Calculated properties

At the r2SCAN level, Hf3Co6P5 (space group #59) shows a cell volume of 354.2 Å³, a number of formula units Z of 2 and a volume per atom of 12.65 Å³.
According to PET-OMat-S+D3(BJ) (machine-learned potential), Bi3Te2Se (space group #156) has a unit cell volume (Z = 2) of 388.8 Å³.
At the r2SCAN+U level, CsCoF6 (space group #12) shows a unit-cell volume (Z = 2) of 275.7 Å³.
According to r2SCAN+D3(BJ)-ATM, Ta6W4CuRh (space group #139) has a unit-cell volume (Z = 2) of 392.0 Å³ and a volume per atom of 16.33 Å³.